PBEsol predicts that ordered ZnTe₀.₅Se₀.₅ (space group Cm, No. 8) (biaxially strained by +0.8% in the (001) plane) (remark: doubtful) has a maximum first-shell bond length around selenium of 2.629 Å.